Calculated properties

TiNiCuAl (F-43m) by optB86b-vdW => conventional cell volume (Z = 4) 207.8 Å³
monoclinic NaPb<sub>2</sub>PdF<sub>11</sub> (C2/m) by DFT (r2SCAN) => conventional cell volume 472.5 Å³, number of formula units Z 2
tetragonal Hf<sub>2</sub>CN (P4/mmm) by DFT (PBEsol) => conventional cell volume 47.21 Å³, number of formula units Z 1
monoclinic Mn<sub>2</sub>Fe<sub>5</sub>Co (C2/m) by MEAM (force field) => conventional cell volume (Z = 2) 188.1 Å³, volume per atom 11.75 Å³
Cs2SbF5 (Cmcm) by DFT (r2SCAN) => conventional cell volume (Z = 4) 682.2 Å³
trigonal Co<sub>2</sub>PtSi<sub>6</sub> (P-3m1) by DFT (PBEsol) => conventional cell volume (9 atoms) 122.0 Å³, volume per atom 13.56 Å³
RbAsF6 (R-3) by DFT (r2SCAN) => conventional cell volume (hexagonal axes) 360.8 Å³, number of formula units Z 3, volume per atom 15.03 Å³
trigonal InGaP<sub>2</sub> (P3m1) by r2SCAN+rVV10 => conventional cell volume 90.96 Å³, number of atoms in the cell 4, volume per atom 22.74 Å³
orthorhombic W<sub>2</sub>RuIrO<sub>8</sub> (Cmm2) by DFT (PBEsol) => conventional cell volume 260.3 Å³, number of formula units Z 2
trigonal Bi<sub>2</sub>Ge<sub>2</sub>S<sub>5</sub> (P-3m1) by r2SCAN+D4 => conventional cell volume 212.8 Å³, number of formula units Z 1
2H-aluminum phosphide by DFT (LDA) => conventional cell volume 80.15 Å³, number of formula units Z 2, volume per atom 20.04 Å³
orthorhombic Mg<sub>4</sub>SSe<sub>3</sub> (Pmm2) by DFT (r2SCAN) => conventional cell volume 202.7 Å³, number of atoms in the cell 8, volume per atom 25.34 Å³
ThAuGe (P63/mmc) by r2SCAN+rVV10 => conventional cell volume (Z = 2) 136.3 Å³
tetragonal LaTiAu<sub>2</sub>Zn (I-4m2) by OFR2 => conventional cell volume 206.2 Å³, number of formula units Z 2
tetragonal MoMnAl (I4mm) by LAK => conventional cell volume 82.80 Å³, number of atoms in the cell 6
monoclinic YMg<sub>11</sub>Ag (C2/m) by DFT (r2SCAN) => conventional cell volume 589.2 Å³, number of formula units Z 2
orthorhombic SrSnS<sub>2</sub> (Pmc2<sub>1</sub>) by rVV10 => conventional cell volume (Z = 2) 216.8 Å³
Y4Al5Zn (Amm2) by MACE-MPA-0 (machine-learned potential) => conventional cell volume (Z = 2) 440.5 Å³
tetragonal SnGeTe<sub>2</sub> (P4/mmm) by DFT (r2SCAN) => conventional cell volume 118.2 Å³, number of formula units Z 1, volume per atom 29.55 Å³
SrMo2O4 (Imma) by DFT (PBEsol) => conventional cell volume 346.9 Å³, number of atoms in the cell 28
rhombohedral antimony selenide by PBE+D3(BJ) => conventional cell volume (hexagonal axes) 394.3 Å³, number of formula units Z 3, volume per atom 26.29 Å³
orthorhombic AlTeI (Pmmn) by rev-vdW-DF2 => conventional cell volume 213.1 Å³, number of atoms in the cell 6, volume per atom 35.52 Å³
ε-iron by PET-OMat-S (machine-learned potential) => conventional cell volume 20.41 Å³, number of atoms in the cell 2
monoclinic PtNb<sub>2</sub>S<sub>4</sub>Se<sub>2</sub> (C2/m) by vdW-DF-C09 => conventional cell volume (Z = 2) 348.5 Å³, volume per atom 19.36 Å³